Computed values

DFT-HSE06 predicts that Ga4Al2O9 (C2/m) has a unit cell volume of 607.8 Å³, a number of atoms in the cell of 60 and a volume per atom of 10.13 Å³.

DFT-PBEsol gives Ru$_4$SbP (No. 99) a volume of the conventional unit cell of 89.99 Å³, a number of formula units Z of 1 and a volume per atom of 15.00 Å³.

DFT-HSE06 gives InGa2AlP4 (Amm2) a conventional cell volume (16 atoms) of 346.5 Å³.

MACE-MPA-0 (machine-learned potential) gives L12 Co$_3$Pt a volume of the conventional unit cell (Z = 1) of 49.05 Å³.

DFT-r2SCAN gives Sc$_3$LaN$_4$ (No. 65) a unit cell volume of 211.4 Å³, a number of formula units Z of 2 and a volume per atom of 13.21 Å³.

DFT-PBEsol gives germanium(II) sulfide (GeS) (No. 160) a unit-cell volume (hexagonal axes) of 115.2 Å³ and a number of formula units Z of 3.

DFT-r2SCAN predicts that NaLiO (P4/nmm) has a unit cell volume of 64.62 Å³ and a number of formula units Z of 2.

HISS gives Ni3In (P63/mmc) (remark: doubtful) a unit cell volume of 110.7 Å³, a number of atoms in the cell of 8 and a volume per atom of 13.83 Å³.

DFT-PBEsol gives Al$_4$Mn$_8$Ti$_3$Ta (No. 221) a conventional cell volume of 204.2 Å³ and a number of atoms in the cell of 16.

DFT-PBEsol predicts that CuNa$_5$As$_2$ (No. 12) has a conventional cell volume of 357.7 Å³ and a number of atoms in the cell of 16.

DFT-PBE gives B2 CdAu (Pm-3m) a unit cell volume of 38.88 Å³ and a number of formula units Z of 1.

SevenNet-l3i5 (machine-learned potential) predicts that WReCo2P2 (Pmn21) has a unit cell volume of 145.4 Å³, a number of atoms in the cell of 12 and a volume per atom of 12.12 Å³.